Calculated properties

Task: estimate the r2SCAN result for magnesium boron nitride (Mg3BN3) in P4/mmm, No. 123.
Answer: compressive thermal stress along a per unit temperature rise in a fixed cell at 300 K 4.7 MPa/K, temperature derivative of thermal pressure in the b direction at 300 K 4.7 MPa/K and thermal pressure slope ∂Pth/∂T along c at 300 K 2.7 MPa/K

Q: What does r2SCAN+rVV10 give for alpha-bismuth?
A: The compressive thermal stress along a per unit temperature rise in a fixed cell at 300 K is 1.3 MPa/K, the temperature derivative of thermal pressure in the b direction at 300 K is 1.3 MPa/K and the thermal pressure slope ∂Pth/∂T along c at 300 K is 1.1 MPa/K.

Q: What does r2SCAN give for BaZn2(BO3)2 in P212121, No. 19?
A: The compressive thermal stress along a per unit temperature rise in a fixed cell at 300 K is 1.9 MPa/K, the temperature derivative of thermal pressure in the b direction at 300 K is 1.5 MPa/K and the thermal pressure slope ∂Pth/∂T along c at 300 K is 1.9 MPa/K.

Task: estimate the r2SCAN result for TaZn2 in P63/mmc, No. 194.
Answer: compressive thermal stress along a per unit temperature rise in a fixed cell at 300 K 5.0 MPa/K, temperature derivative of thermal pressure in the b direction at 300 K 5.0 MPa/K and thermal pressure slope ∂Pth/∂T along c at 300 K 5.3 MPa/K